| crystal | symmetry | theory | spin moment per Zr atom [μB] | spin moment per Ni atom [μB] |
|---|---|---|---|---|
| AuBe5-type ZrNi5 | F-43m | B3LYP | 0.22 | 0.88 |